Calculated properties

We ran PET-OMat-S (machine-learned potential) on silver mercury gallium sulfide (AgHg₂GaS₄) (#121) and found that its volume of the unit cell (16 atoms) is 391.8 Å³ and its volume per atom is 24.49 Å³.

When intermetallic Sc₃HfNi₂ (#26) is calculated with r2SCAN, the unit cell volume (Z = 2) is 220.7 Å³.

When Zn₃₁CaO₁₆Se₁₆ (#5) is calculated with r2SCANh, the unit cell volume is 2116 Å³ and the number of atoms in the cell is 128.

We ran r2SCAN on tin tantalum oxide (Sn₃TaO₈) (#71) and found that its cell volume V (Z = 2) is 291.8 Å³ and its volume per atom is 12.16 Å³.

When palladium tin fluoride (PdSnF₈) (#5) is calculated with rev-vdW-DF2, the unit cell volume (20 atoms) is 261.0 Å³.

We ran SCAN+rVV10 on Ge₂MgSSe₂ (#164) and found that its volume of the unit cell is 124.5 Å³, its number of atoms in the cell is 6 and its volume per atom is 20.75 Å³.

We ran r2SCAN on cesium rubidium tantalum oxide (Cs₂RbTaO₈) (#121) and found that its unit cell volume (Z = 2) is 439.8 Å³ and its volume per atom is 18.32 Å³.

When Y4InAl (P-6m2) is calculated with HSE06, the volume of the conventional unit cell is 166.0 Å³, the number of formula units Z is 1 and the volume per atom is 27.67 Å³.

We ran MACE-MPA-0 (machine-learned potential) on magnesium cadmium manganese oxide (MgCdMnO₃) (#156) and found that its unit cell volume is 173.5 Å³ and its number of formula units Z is 2.

When intermetallic Pd₄ZnAl₃ (#166) is calculated with PBEsol, the volume of the conventional unit cell (hexagonal axes, 24 atoms) is 335.8 Å³.

When Ca2TiSnO6 (Fm-3m) is calculated with MACE-MPA-0 (machine-learned potential), the unit-cell volume (40 atoms) is 503.3 Å³ and the volume per atom is 12.58 Å³.

When WSeS (P-3m1) is calculated with r2SCAN+rVV10, the unit-cell volume (Z = 2) is 116.2 Å³.